Simulation summary

tetragonal VSmO₄ (I4₁/a) by DFT (r2SCAN) => F_vib(50 K) 71 meV atom⁻¹, F_vib(100 K) 69 meV atom⁻¹, F_vib(200 K) 60 meV atom⁻¹, F_vib(298 K) 44 meV atom⁻¹, F_vib(600 K) -42 meV atom⁻¹, F_vib(1000 K) -210 meV atom⁻¹
orthorhombic Al₂Ca₂O₅ (Fmmm) by DFT (r2SCAN) => F_vib(50 K) 75 meV atom⁻¹, F_vib(100 K) 74 meV atom⁻¹, F_vib(200 K) 68 meV atom⁻¹, F_vib(298 K) 55 meV atom⁻¹, F_vib(600 K) -19 meV atom⁻¹, F_vib(1000 K) -172 meV atom⁻¹
hexagonal AlZnGd₃S₇ (P6₃) by DFT (r2SCAN) => F_vib(50 K) 38 meV atom⁻¹, F_vib(100 K) 34 meV atom⁻¹, F_vib(200 K) 17 meV atom⁻¹, F_vib(298 K) -11 meV atom⁻¹, F_vib(600 K) -136 meV atom⁻¹, F_vib(1000 K) -361 meV atom⁻¹
orthorhombic CuFeO₅P (Pnma) by r2SCAN+U => F_vib(50 K) 83 meV atom⁻¹, F_vib(100 K) 82 meV atom⁻¹, F_vib(200 K) 75 meV atom⁻¹, F_vib(298 K) 60 meV atom⁻¹, F_vib(600 K) -16 meV atom⁻¹, F_vib(1000 K) -169 meV atom⁻¹
monoclinic CaSrBa₂O₄ (P2/m) by DFT (r2SCAN) => F_vib(50 K) 36 meV atom⁻¹, F_vib(100 K) 33 meV atom⁻¹, F_vib(200 K) 16 meV atom⁻¹, F_vib(298 K) -11 meV atom⁻¹, F_vib(600 K) -136 meV atom⁻¹, F_vib(1000 K) -361 meV atom⁻¹
monoclinic NbFeO₄ (P2/c) by r2SCAN+U => F_vib(50 K) 70 meV atom⁻¹, F_vib(100 K) 69 meV atom⁻¹, F_vib(200 K) 62 meV atom⁻¹, F_vib(298 K) 48 meV atom⁻¹, F_vib(600 K) -31 meV atom⁻¹, F_vib(1000 K) -191 meV atom⁻¹
Sr2Ca(BO3)2 (C2/m) by DFT (r2SCAN) => F_vib(50 K) 85 meV atom⁻¹, F_vib(100 K) 83 meV atom⁻¹, F_vib(200 K) 74 meV atom⁻¹, F_vib(298 K) 57 meV atom⁻¹, F_vib(600 K) -26 meV atom⁻¹, F_vib(1000 K) -189 meV atom⁻¹
FeAlO3 (Pna21) by r2SCAN+U => F_vib(50 K) 80 meV atom⁻¹, F_vib(100 K) 79 meV atom⁻¹, F_vib(200 K) 74 meV atom⁻¹, F_vib(298 K) 62 meV atom⁻¹, F_vib(600 K) -6 meV atom⁻¹, F_vib(1000 K) -151 meV atom⁻¹
hexagonal GaInZn₂O₅ (P6₃/mmc) by DFT (r2SCAN) => F_vib(50 K) 63 meV atom⁻¹, F_vib(100 K) 61 meV atom⁻¹, F_vib(200 K) 52 meV atom⁻¹, F_vib(298 K) 35 meV atom⁻¹, F_vib(600 K) -53 meV atom⁻¹, F_vib(1000 K) -227 meV atom⁻¹
monoclinic Sn₄Ni₃ (C2/m) by DFT (r2SCAN) => F_vib(50 K) 26 meV atom⁻¹, F_vib(100 K) 22 meV atom⁻¹, F_vib(200 K) 0.0 meV atom⁻¹, F_vib(298 K) -32 meV atom⁻¹, F_vib(600 K) -176 meV atom⁻¹, F_vib(1000 K) -427 meV atom⁻¹
cubic V₂TiO₄ (Fd3̄m) by r2SCAN+U => F_vib(50 K) 69 meV atom⁻¹, F_vib(100 K) 68 meV atom⁻¹, F_vib(200 K) 61 meV atom⁻¹, F_vib(298 K) 47 meV atom⁻¹, F_vib(600 K) -31 meV atom⁻¹, F_vib(1000 K) -190 meV atom⁻¹
hcp Zn (P63/mmc) by DFT (r2SCAN) => F_vib(50 K) 22 meV atom⁻¹, F_vib(100 K) 17 meV atom⁻¹, F_vib(200 K) -9 meV atom⁻¹, F_vib(298 K) -45 meV atom⁻¹, F_vib(600 K) -201 meV atom⁻¹, F_vib(1000 K) -469 meV atom⁻¹
chalcopyrite NaPN₂ by DFT (r2SCAN) => F_vib(50 K) 95 meV atom⁻¹, F_vib(100 K) 95 meV atom⁻¹, F_vib(200 K) 89 meV atom⁻¹, F_vib(298 K) 77 meV atom⁻¹, F_vib(600 K) 11 meV atom⁻¹, F_vib(1000 K) -127 meV atom⁻¹
trigonal InSiS₃ (P3̄1m) by r2SCAN+rVV10 => F_vib(50 K) 46 meV atom⁻¹, F_vib(100 K) 44 meV atom⁻¹, F_vib(200 K) 29 meV atom⁻¹, F_vib(298 K) 6 meV atom⁻¹, F_vib(600 K) -106 meV atom⁻¹, F_vib(1000 K) -312 meV atom⁻¹
monoclinic LaKP₂S₆ (P2₁/c) by DFT (r2SCAN) => F_vib(50 K) 45 meV atom⁻¹, F_vib(100 K) 42 meV atom⁻¹, F_vib(200 K) 25 meV atom⁻¹, F_vib(298 K) -1 meV atom⁻¹, F_vib(600 K) -120 meV atom⁻¹, F_vib(1000 K) -336 meV atom⁻¹
NdBr3 (Cmcm) by r2SCAN+rVV10 => F_vib(50 K) 20 meV atom⁻¹, F_vib(100 K) 13 meV atom⁻¹, F_vib(200 K) -14 meV atom⁻¹, F_vib(298 K) -53 meV atom⁻¹, F_vib(600 K) -216 meV atom⁻¹, F_vib(1000 K) -493 meV atom⁻¹
monoclinic RuCa₂K₃O₆ (C2/m) by DFT (r2SCAN) => F_vib(50 K) 54 meV atom⁻¹, F_vib(100 K) 52 meV atom⁻¹, F_vib(200 K) 42 meV atom⁻¹, F_vib(298 K) 23 meV atom⁻¹, F_vib(600 K) -73 meV atom⁻¹, F_vib(1000 K) -258 meV atom⁻¹
monoclinic Sn₃In₂S₇ (P2₁/m) by DFT (r2SCAN) => F_vib(50 K) 31 meV atom⁻¹, F_vib(100 K) 26 meV atom⁻¹, F_vib(200 K) 5 meV atom⁻¹, F_vib(298 K) -27 meV atom⁻¹, F_vib(600 K) -167 meV atom⁻¹, F_vib(1000 K) -411 meV atom⁻¹
CuPtRhS4 (Imma) by DFT (r2SCAN) => F_vib(50 K) 46 meV atom⁻¹, F_vib(100 K) 43 meV atom⁻¹, F_vib(200 K) 31 meV atom⁻¹, F_vib(298 K) 9 meV atom⁻¹, F_vib(600 K) -97 meV atom⁻¹, F_vib(1000 K) -297 meV atom⁻¹
Sr2MnTiO6 (P4/mmm) by r2SCAN+U => F_vib(50 K) 61 meV atom⁻¹, F_vib(100 K) 60 meV atom⁻¹, F_vib(200 K) 51 meV atom⁻¹, F_vib(298 K) 34 meV atom⁻¹, F_vib(600 K) -56 meV atom⁻¹, F_vib(1000 K) -231 meV atom⁻¹
V3Si2O8 (Pc) by r2SCAN+U => F_vib(50 K) 87 meV atom⁻¹, F_vib(100 K) 86 meV atom⁻¹, F_vib(200 K) 81 meV atom⁻¹, F_vib(298 K) 71 meV atom⁻¹, F_vib(600 K) 6 meV atom⁻¹, F_vib(1000 K) -133 meV atom⁻¹
trigonal CrSrAsO₆ (P312) by r2SCAN+U => F_vib(50 K) 73 meV atom⁻¹, F_vib(100 K) 72 meV atom⁻¹, F_vib(200 K) 63 meV atom⁻¹, F_vib(298 K) 48 meV atom⁻¹, F_vib(600 K) -34 meV atom⁻¹, F_vib(1000 K) -196 meV atom⁻¹
Cs3AuO (P63/mmc) by r2SCAN+rVV10 => F_vib(50 K) 13 meV atom⁻¹, F_vib(100 K) 1 meV atom⁻¹, F_vib(200 K) -39 meV atom⁻¹, F_vib(298 K) -90 meV atom⁻¹, F_vib(600 K) -291 meV atom⁻¹, F_vib(1000 K) -617 meV atom⁻¹
monoclinic SnAl₂BaS₆ (C2/c) by r2SCAN+rVV10 => F_vib(50 K) 42 meV atom⁻¹, F_vib(100 K) 39 meV atom⁻¹, F_vib(200 K) 24 meV atom⁻¹, F_vib(298 K) -1 meV atom⁻¹, F_vib(600 K) -119 meV atom⁻¹, F_vib(1000 K) -333 meV atom⁻¹
tetragonal MoTaO₄ (I4₁md) by r2SCAN+U => F_vib(50 K) 66 meV atom⁻¹, F_vib(100 K) 65 meV atom⁻¹, F_vib(200 K) 56 meV atom⁻¹, F_vib(298 K) 39 meV atom⁻¹, F_vib(600 K) -48 meV atom⁻¹, F_vib(1000 K) -218 meV atom⁻¹
orthorhombic Ta₂S (Pbcm) by DFT (r2SCAN) => F_vib(50 K) 36 meV atom⁻¹, F_vib(100 K) 32 meV atom⁻¹, F_vib(200 K) 15 meV atom⁻¹, F_vib(298 K) -12 meV atom⁻¹, F_vib(600 K) -138 meV atom⁻¹, F_vib(1000 K) -365 meV atom⁻¹
triclinic SnFe₂LaO₆ (P1) by r2SCAN+U => F_vib(50 K) 60 meV atom⁻¹, F_vib(100 K) 58 meV atom⁻¹, F_vib(200 K) 49 meV atom⁻¹, F_vib(298 K) 31 meV atom⁻¹, F_vib(600 K) -61 meV atom⁻¹, F_vib(1000 K) -238 meV atom⁻¹
trigonal Ti₂CoSr₃O₉ (P3̄m1) by r2SCAN+U => F_vib(50 K) 60 meV atom⁻¹, F_vib(100 K) 59 meV atom⁻¹, F_vib(200 K) 50 meV atom⁻¹, F_vib(298 K) 32 meV atom⁻¹, F_vib(600 K) -59 meV atom⁻¹, F_vib(1000 K) -235 meV atom⁻¹
orthorhombic AlPtSc (Pnma) by DFT (r2SCAN) => F_vib(50 K) 35 meV atom⁻¹, F_vib(100 K) 31 meV atom⁻¹, F_vib(200 K) 14 meV atom⁻¹, F_vib(298 K) -14 meV atom⁻¹, F_vib(600 K) -142 meV atom⁻¹, F_vib(1000 K) -370 meV atom⁻¹
Co2MnSn (Fm-3m) by DFT (r2SCAN) => F_vib(50 K) 36 meV atom⁻¹, F_vib(100 K) 34 meV atom⁻¹, F_vib(200 K) 20 meV atom⁻¹, F_vib(298 K) -5 meV atom⁻¹, F_vib(600 K) -123 meV atom⁻¹, F_vib(1000 K) -339 meV atom⁻¹
monoclinic MnNaF₄ (P2₁/c) by r2SCAN+U => F_vib(50 K) 51 meV atom⁻¹, F_vib(100 K) 49 meV atom⁻¹, F_vib(200 K) 37 meV atom⁻¹, F_vib(298 K) 15 meV atom⁻¹, F_vib(600 K) -88 meV atom⁻¹, F_vib(1000 K) -284 meV atom⁻¹
ThCr2Si2-type Rh₂BaAs₂ by DFT (r2SCAN) => F_vib(50 K) 27 meV atom⁻¹, F_vib(100 K) 22 meV atom⁻¹, F_vib(200 K) -1 meV atom⁻¹, F_vib(298 K) -34 meV atom⁻¹, F_vib(600 K) -180 meV atom⁻¹, F_vib(1000 K) -433 meV atom⁻¹